Calculations on AlCdSbS (R3m) with r2SCAN+rVV10 yield a shear modulus of elasticity of 24 GPa and an elastic modulus of 64 GPa. With PBEsol, we obtain for AuRb₄H₃ (Fmmm) (remark: doubtful) an average electron effective mass of 0.37 m_0. Calculations on neutral iron on the tantalum site in FeRu₂Ta (Fm3̄m) (32-atom cell) with PBEsol+DMFT yield a maximum dynamically screened moment of a d shell in the paramagnetic state of 2.836 μB and a maximum short-time (τ = 0) d-shell moment of 2.999 μB. With r²SCAN, we obtain for Ag₃NiCo₄ (R3̄m) a magnetization M of 0.97 μB per atom. Calculations on BaMn₃C₄O₁₂ (R32) with r2SCAN+U yield an average spin moment per Mn atom including induced moments of 5 μB. Calculations on C₁₂H₁₂CuN₁₂ (C2/c) with r2SCAN+rVV10 yield a bulk modulus B0 of 18 GPa. With r²SCAN, we obtain for Ta₃TiC₄ (Pm3̄m) a D(EF) with spin-orbit interaction of 0.29 per eV per atom and a spin-orbit-corrected cohesive energy E_coh of 8.01 eV per atom. Calculations on ScHfRh (P4/nmm) with r²SCAN yield a D(EF) with spin-orbit interaction of 0.61 per eV per atom and a spin-orbit-corrected cohesive energy E_coh of 5.75 eV per atom. With HSE06+SOC, we obtain for mobile holes (h⁺) in Sr₃TeS₂ (P3̄m1) a Seebeck coefficient S at T = 600 K and doping concentration 1e+18 cm⁻³ of 543 μV/K, a Seebeck coefficient S at T = 600 K and doping concentration 1e+19 cm⁻³ of 346 μV/K, a Seebeck coefficient S at T = 600 K and doping concentration 1e+20 cm⁻³ of 158 μV/K and a Seebeck coefficient S at T = 600 K and doping concentration 1e+21 cm⁻³ of 45 μV/K. With r²SCAN, we obtain for Sn-119 Mossbauer data on SnCu₃Pd₆ (P2₁/m) a Sn Mössbauer shift δ (w.r.t. CaSnO₃ or SnO₂) of 1.54 mm/s, a nuclear quadrupole splitting of Sn of -0.40 mm/s, a principal EFG component Vzz at the Sn site of 4.23 ×10²¹ V/m² and an EFG asymmetry (Sn) of 0.96. With r²SCAN, we obtain for TiNa₂Sb₂S₆ (C2/m) a principal EFG component Vzz at the Na site of -0.23 ×10²¹ V/m², an EFG asymmetry (Na) of 0.75, a magnitude of the Na quadrupole coupling constant of 0.588 MHz, a highest Na NQR frequency of 0.321 MHz, a principal EFG component Vzz at the Ti site of -2.50 ×10²¹ V/m² and an EFG asymmetry (Ti) of 0.12. Calculations on ZnPtAgHf (I4̄m2) (on the lattice of HfRhPtZn) with r²SCAN yield an average nearest-neighbor distance ⟨dNN⟩ of 2.751 Å and a mean bond length between the Ag site and its 12 nearest neighbours of 2.811 Å. Calculations on TaLaN₂O (Pmc2₁) with r2SCAN+D3(BJ) yield a mean atomic volume of 13.2 A^3/atom. Calculations on amorphous 57.7PbO-19.4Bi₂O₃-22.9SiO₂ (mol%) with r2SCAN+rVV10 (remark: a learned potential made the glass; the cells have voids) yield a ρ of 7.26 g cm⁻³. With TASK, we obtain for NaRbCsAs (P6₃mc) (at 1 GPa) a theoretical bandgap energy of 2.03 eV. Calculations on InNaCl₄ (I4̄) with PBEsol yield a theoretical minimum direct band gap of 3.765 eV.